Computed values

We ran DFT (r2SCAN) on NiAu3In (I4mm) (at 5 GPa) and found that its relative change in volume ΔV/V0 is -3.359 %. We ran hybrid DFT (HSE06) on SrTe (P63/mmc) (at 4.5 GPa) and found that its relative change in volume ΔV/V0 is -10.10 %. When the cobalt gallium selenide Co2Ga2Se5 (No. 164) (at 1.5 GPa) is calculated with rVV10, the relative change in volume ΔV/V0 is -2.870 %. We ran DFT (r2SCAN) on intermetallic WPd3 (No. 139) (at 5 GPa) and found that its relative change in volume ΔV/V0 is -1.895 %. When intermetallic Sc4ZrFe5 (No. 123) (at 2 GPa) is calculated with DFT (r2SCAN) (remark: doubtful: the cell's symmetry or starting geometry may have kept it from a lower structure), the relative change in volume ΔV/V0 is -3.132 %.